With PET-OMAD-S (machine-learned potential), we obtain for orthorhombic Mg4SSeTe2 in Pmm2, No. 25 a unit-cell volume of 227.9 Å³ and a number of formula units Z of 1.
With PET-MAD-S 1.6 (machine-learned potential), we obtain for tetragonal Na3ScF2Cl4 in I4/mmm, No. 139 a volume of the conventional unit cell of 592.9 Å³, a number of formula units Z of 2 and a volume per atom of 29.65 Å³.
Calculations on rhombohedral Tm3Au4 in R-3, No. 148 with PBE yield a conventional cell volume (hexagonal axes, Z = 6) of 916.4 Å³.
With r²SCAN+SOC, we obtain for monoclinic Y2Cu3Al2 in C2/m, No. 12 a conventional cell volume of 254.6 Å³ and a number of atoms in the cell of 14.
With PET-OMAD-S (machine-learned potential), we obtain for cubic In4SbAs3 in P-43m, No. 215 a unit cell volume of 238.3 Å³ and a number of formula units Z of 1.
Calculations on rhombohedral Lu6MoO12 with r2SCAN yield a unit cell volume (hexagonal axes, Z = 3) of 731.7 Å³ and a volume per atom of 12.84 Å³.
Calculations on cubic ScHfIrCu in F-43m, No. 216 with r2SCAN yield a unit cell volume (Z = 4) of 271.0 Å³.
Calculations on triclinic Si5C7 in P1, No. 1 with PBE yield a cell volume of 112.1 Å³ and a number of formula units Z of 1.
Calculations on rhombohedral CdHg3ZnS5 in R3m, No. 160 with SCAN+rVV10 yield a volume of the conventional unit cell (hexagonal axes) of 722.1 Å³, a number of formula units Z of 3 and a volume per atom of 24.07 Å³.
With vdW-DF2, we obtain for B2 ScAu a cell volume (Z = 1) of 42.34 Å³.
With PET-OMat-S (machine-learned potential), we obtain for cubic Sc2RuPd in Fm-3m, No. 225 a cell volume of 276.0 Å³ and a number of formula units Z of 4.
Calculations on rhombohedral YPt6B2 in R-3m, No. 166 with r2SCAN yield a unit cell volume (hexagonal axes) of 413.4 Å³ and a number of atoms in the cell of 27.
With r2SCAN, we obtain for hexagonal BaIr2 in P6/mmm, No. 191 a unit cell volume (3 atoms) of 77.73 Å³.
Calculations on SnNi2SeS2 in C2/m with r²SCAN+rVV10 yield a volume of the unit cell of 418.4 Å³, a number of formula units Z of 4 and a volume per atom of 17.43 Å³.
Calculations on monoclinic La5ScO9 in Cm, No. 8 with r2SCAN yield a cell volume (30 atoms) of 478.7 Å³ and a volume per atom of 15.96 Å³.
With EAM (force field), we obtain for orthorhombic Mo3Pt5 in Cmmm, No. 65 a unit cell volume of 247.7 Å³ and a number of atoms in the cell of 16.